DFT results

crystal & symmetry & functional & remark & result \\
\hline
Ca12N4As3P & Pm & GGA-PBEsol & - & unit cell volume 414.5 Å³; number of atoms in the cell 20 \\
Ba2Zr5O9 & P4/mmm & r2SCAN meta-GGA & - & conventional cell volume (Z = 1) 236.5 Å³ \\
Fe2Co3Ge & #164 & MACE-MPA-0 (machine-learned potential) & - & unit cell volume (Z = 1) 70.43 Å³ \\
LiHfRhPb & F-43m & MS2 & - & cell volume 269.4 Å³; number of atoms in the cell 16 \\
SrAl2TiO6 & #15 & r2SCAN meta-GGA & - & cell volume (Z = 4) 528.0 Å³; volume per atom 13.20 Å³ \\
Ag15MgCd8AlGe7Se32 & P1 & HSEsol & - & unit cell volume (Z = 1) 1645 Å³ \\
Ba3AlO4F & I4/mcm & SevenNet-l3i5 (machine-learned potential) & - & conventional cell volume (Z = 4) 625.7 Å³; volume per atom 17.38 Å³ \\
Ru6B8P & #8 & r2SCAN meta-GGA & - & unit cell volume (30 atoms) 297.6 Å³ \\
Bi3O4I & #15 & r2SCAN+D4 & - & unit cell volume 664.6 Å³; number of formula units Z 4 \\
rock salt SnSe & #225 & DFT-LDA & - & volume of the unit cell 204.2 Å³; number of formula units Z 4 \\
MgHF & #46 & HSE06 hybrid DFT & - & unit cell volume (Z = 8) 254.0 Å³ \\
Pb2GeSn & R3m & GGA-PBE & - & volume of the unit cell (hexagonal axes, 12 atoms) 439.7 Å³ \\
YIn4 & #11 & PET-OMat-S (machine-learned potential) & - & volume of the conventional unit cell (10 atoms) 256.9 Å³ \\
CoB & #62 & r2SCAN meta-GGA & - & conventional cell volume 60.40 Å³; number of formula units Z 4 \\
L10 NiPt & #123 & DFT-LDA & - & unit cell volume 24.89 Å³; number of formula units Z 1 \\
ZnSi3 & P-6m2 & DFT-LDA & - & unit cell volume 56.76 Å³; number of formula units Z 1 \\
NaZrAsO5 & #15 & r2SCAN meta-GGA & - & volume of the conventional unit cell 434.7 Å³; number of formula units Z 4 \\
SrLaAlO4 & I4mm & r2SCANh & - & conventional cell volume (14 atoms) 176.3 Å³ \\
rock-salt LaN & Fm-3m & MACE-MPA-0 (machine-learned potential) & - & unit cell volume 149.0 Å³; number of atoms in the cell 8 \\
SnGe7 & #115 & r2SCAN meta-GGA & - & volume of the conventional unit cell 194.4 Å³; number of formula units Z 1; volume per atom 24.30 Å³ \\
MgZr2Ru4In & #123 & r2SCAN meta-GGA & - & unit cell volume 131.3 Å³; number of atoms in the cell 8; volume per atom 16.41 Å³ \\
ZnGe2SnO5 & #156 & rVV10 & - & cell volume V 135.7 Å³; number of atoms in the cell 9 \\
HfTi3O8 & #8 & MACE-MPA-0 (machine-learned potential) & doubtful & unit cell volume 311.7 Å³; number of formula units Z 2 \\
B1 KF & - & GGA-PBEsol & - & volume of the conventional unit cell (8 atoms) 149.6 Å³ \\
Ni4FePt3 & #139 & GGA-PBEsol & - & unit cell volume (16 atoms) 199.3 Å³ \\
Hf2S3Te & #12 & rev-vdW-DF2 & - & cell volume V 579.4 Å³; number of formula units Z 4; volume per atom 24.14 Å³ \\
Ba2ThHfO6 & #225 & r2SCAN meta-GGA & - & unit cell volume 667.6 Å³; number of formula units Z 4 \\
Au3In2Bi2 & C2/m & GGA-PBEsol & - & unit cell volume 339.6 Å³; number of atoms in the cell 14 \\
K & #229 & GGA-PBE & - & cell volume V (2 atoms) 147.4 Å³; volume per atom 73.70 Å³ \\
ScRuNiGa & #216 & HSE06 hybrid DFT & - & conventional cell volume 225.5 Å³; number of formula units Z 4 \\
Nb2W2RuC5 & P3m1 & rSCAN & - & unit cell volume 107.1 Å³; number of atoms in the cell 10 \\
BaTlSiH & P3m1 & PET-OMat-S (machine-learned potential) & - & unit cell volume 98.62 Å³; number of atoms in the cell 4 \\